Calculated properties

wurtzite zinc monoxide (space group P6_3mc), pair made of silver substituting for zinc and fluorine substituting for oxygen (AgZn–FO) / HSE06 (remark: shallow levels aren't counted) / upper limit of the stable charge-state range 1 e / lowest stable q 0 e
2H-tungsten(IV) selenide, pair made of a tungsten vacancy defect and a hydrogen interstitial (Vac_W–H_i) / HSE06 (remark: shallow levels aren't counted) / upper limit of the stable charge-state range 1 e / lowest stable q -2 e
zinc blende indium monophosphide (space group F-43m), pair made of nitrogen substituting for phosphorus and a hydrogen interstitial (N_P–H_i) / HSE06 (remark: shallow levels aren't counted) / upper limit of the stable charge-state range 1 e / lowest stable q 0 e
monoclinic zirconium(IV) oxide (space group P2_1/c), pair made of tantalum substituting for zirconium and a hydrogen interstitial (Ta_Zr–H_i) / HSE06 (remark: shallow levels aren't counted) / upper limit of the stable charge-state range 2 e / lowest stable q -1 e
monoclinic HfO2 (space group P21/c), La on Hf's site next to a vacancy of O / HSE06 (remark: shallow levels aren't counted) / upper limit of the stable charge-state range 2 e / lowest stable q -2 e
cubic diamond (carbon), pair made of substitutional magnesium and a hydrogen interstitial (Mg_C–H_i) / HSE06 (remark: shallow levels aren't counted) / upper limit of the stable charge-state range 1 e / lowest stable q -1 e
α-quartz germanium(IV) oxide (space group P3_121), germanium–oxygen divacancy (VGe–VO) / HSE06 (remark: v_Ge–v_O can rearrange into a lower defect; shallow levels aren't counted) / upper limit of the stable charge-state range 1 e
HfZrO4 (space group Pc), interstitial H, an ordered alloy / HSE06 (remark: shallow levels aren't counted) / upper limit of the stable charge-state range 1 e / lowest stable q -1 e
InGaZnO4 (indium gallium zinc oxide) (space group P2/m), pair made of magnesium substituting for zinc and an indium vacancy defect (MgZn–VIn), an ordered alloy / HSE06 (remark: the host may rearrange around Mg_Zn–v_In(0); Mg_Zn–v_In can rearrange into a lower defect; shallow levels aren't counted) / upper limit of the stable charge-state range 0 e
β-gallium sesquioxide (space group C2/m), pair made of hafnium substituting for gallium and interstitial oxygen (Hf_Ga–O_i) / HSE06 (remark: shallow levels aren't counted) / upper limit of the stable charge-state range 2 e / lowest stable q -1 e
α-aluminum(III) oxide (space group R-3c), pair made of chlorine substituting for oxygen and a hydrogen interstitial (Cl_O–H_i) / HSE06 (remark: a lower state of Cl_O–H_i(+3) may be missing; shallow levels aren't counted) / upper limit of the stable charge-state range 3 e
Si2N2O (disilicon dinitride oxide) (space group Cmc2_1), fluorine substituting for oxygen (FO) / HSE06 (remark: shallow levels aren't counted) / upper limit of the stable charge-state range 1 e / lowest stable q -1 e
zinc blende boron nitride, pair made of sulfur substituting for nitrogen and a nitrogen vacancy defect (SN–VN) / HSE06 (remark: S_N–v_N can rearrange into a lower defect; shallow levels aren't counted) / upper limit of the stable charge-state range 2 e
cubic diindium trioxide, pair made of silicon substituting for indium and zinc substituting for indium (SiIn–ZnIn) / HSE06 (remark: the host may rearrange around Si_In–Zn_In(+2); shallow levels aren't counted) / upper limit of the stable charge-state range 2 e
ZB gallium monoarsenide, pair made of arsenic on the gallium site and a hydrogen interstitial (As_Ga–H_i) / HSE06 (remark: shallow levels aren't counted) / upper limit of the stable charge-state range 1 e / lowest stable q -1 e
wurtzite AlN (space group P63mc), interstitial N / HSE06 (remark: shallow levels aren't counted) / upper limit of the stable charge-state range 3 e / lowest stable q -3 e
zinc blende carborundum, oxygen substituting for carbon (OC) / HSE06 (remark: shallow levels aren't counted) / upper limit of the stable charge-state range 2 e / lowest stable q 0 e
diamond cubic elemental silicon (space group Fd-3m), pair made of substitutional indium and substitutional zinc (InSi–ZnSi) / HSE06 (remark: shallow levels aren't counted) / upper limit of the stable charge-state range 0 e / lowest stable q -1 e